Calculated properties

ZrWO4 (I41/amd)
functional: r²SCAN+U
electric field gradient V_zz at O: -3.01 ×10²¹ V/m²
asymmetry parameter η of the O EFG tensor: 0.98
O quadrupolar coupling constant C_Q (absolute value): 1.86 MHz
highest O NQR frequency: 0.495 MHz

tetragonal MgAg4 (I4/m)
functional: r²SCAN
electric field gradient V_zz at Mg: -0.08 ×10²¹ V/m²
asymmetry parameter η of the Mg EFG tensor: 0.00
Mg quadrupolar coupling constant C_Q (absolute value): 0.398 MHz
highest Mg NQR frequency: 0.119 MHz
electric field gradient V_zz at Ag: -1.98 ×10²¹ V/m²
asymmetry parameter η of the Ag EFG tensor: 0.86

monoclinic CuC4N2H4Cl2 (C2/m)
functional: r²SCAN+rVV10
electric field gradient V_zz at Cu: -11.0 ×10²¹ V/m²
asymmetry parameter η of the Cu EFG tensor: 0.15
Cu quadrupolar coupling constant C_Q (absolute value): 58.6 MHz
highest Cu NQR frequency: 29.4 MHz
electric field gradient V_zz at C: 3.22 ×10²¹ V/m²
asymmetry parameter η of the C EFG tensor: 0.95

trigonal Cs3Ca2InCl9 (P-3m1)
functional: r²SCAN+rVV10
electric field gradient V_zz at Ca: 0.031 ×10²¹ V/m²
asymmetry parameter η of the Ca EFG tensor: 0.00
Ca quadrupolar coupling constant C_Q (absolute value): 0.030 MHz
highest Ca NQR frequency: 0.006 MHz
electric field gradient V_zz at In: -0.065 ×10²¹ V/m²
asymmetry parameter η of the In EFG tensor: 0.10

rhombohedral Na2LaAtO6 (R-3)
functional: r²SCAN
electric field gradient V_zz at Na: 1.07 ×10²¹ V/m²
asymmetry parameter η of the Na EFG tensor: 0.00
Na quadrupolar coupling constant C_Q (absolute value): 2.68 MHz
highest Na NQR frequency: 1.34 MHz
electric field gradient V_zz at La: 5.16 ×10²¹ V/m²
asymmetry parameter η of the La EFG tensor: 0.00

monoclinic Rb2CdThS4 (P2/m)
functional: r²SCAN+rVV10
electric field gradient V_zz at Cd: 5.66 ×10²¹ V/m²
asymmetry parameter η of the Cd EFG tensor: 0.54
electric field gradient V_zz at Th: 14.0 ×10²¹ V/m²
asymmetry parameter η of the Th EFG tensor: 0.16
Th quadrupolar coupling constant C_Q (absolute value): 1054 MHz
highest Th NQR frequency: 315 MHz

KCu2MnCl6 (C2/c)
functional: r²SCAN+U+rVV10
electric field gradient V_zz at K: -1.21 ×10²¹ V/m²
asymmetry parameter η of the K EFG tensor: 0.98
K quadrupolar coupling constant C_Q (absolute value): 1.77 MHz
highest K NQR frequency: 1.01 MHz
electric field gradient V_zz at Cu: -5.86 ×10²¹ V/m²
asymmetry parameter η of the Cu EFG tensor: 0.76

monoclinic Sr2FeTaO6 (P21/c)
functional: r²SCAN+U
electric field gradient V_zz at Sr: -2.80 ×10²¹ V/m²
asymmetry parameter η of the Sr EFG tensor: 0.17
Sr quadrupolar coupling constant C_Q (absolute value): 20.7 MHz
highest Sr NQR frequency: 3.44 MHz
electric field gradient V_zz at Fe: 0.31 ×10²¹ V/m²
asymmetry parameter η of the Fe EFG tensor: 0.41